DFT results

With DFT (r2SCAN), we obtain for manganese neptunium nitride (MnNp$_{3}$N$_{6}$) (Cmc2$_{1}$) a μ_0M_s of 0.86 T and a spin polarization at E$_{F}$ of 100 %.
With r²SCAN+rVV10, we obtain for Cs5Cr2S6 (P1) a total magnetic moment per atom of 0.2 Bohr magnetons per atom.
Calculations on a phosphorene/InSe heterobilayer with r²SCAN+rVV10 yield an adhesion energy of 15.1 meV/Å², an interfacial distance of 3.48 Å and an interfacial dipole step ΔV of 0.0366 eV.
With DFT (r2SCAN), we obtain for Am5CmN6 (C2/m) a plasma energy of 2.16 eV, an rms electron group velocity at E$_{F}$ of 1.84 ×10⁵ m/s, a ρλ of 20.9 ×10⁻¹⁶ Ω m², a minimum plasma energy ħω_p of 2.02 eV, a largest principal plasma frequency of 2.30 eV and an electrical resistivity times electron mean free path (ρ·λ) for transport along the best axis of 18.9 ×10⁻¹⁶ Ω m².
Calculations on titanium niobium molybdenum carbide (Ti$_{2}$Nb$_{3}$MoC$_{4}$) (P3m1) with DFT (r2SCAN) yield an electronic density of states near the Fermi level (within about 0.2 eV) of 0.719 states/eV per atom.
Calculations on a PtSSe/MoSTe heterobilayer with r²SCAN+rVV10 yield an adhesion energy of 16.1 meV/Å², an interfacial distance of 3.74 Å and an interfacial dipole step ΔV of 0.115 eV.
With r²SCAN + spin-orbit coupling, we obtain for n-type conduction in anticotunnite lithium oxide a thermopower S with 1e+18 carriers/cm³ at 900 K of -611 μV K⁻¹, a thermopower S with 1e+19 carriers/cm³ at 900 K of -413 μV K⁻¹, a thermopower S with 1e+20 carriers/cm³ at 900 K of -222 μV K⁻¹ and a thermopower S with 1e+21 carriers/cm³ at 900 K of -75 μV K⁻¹.
With hybrid DFT (HSE06), we obtain for lithium uranium hafnium nitride (Li$_{6}$UHf$_{2}$N$_{6}$) (P-31m) a theoretical E$_{gap}$ of 1.0 eV.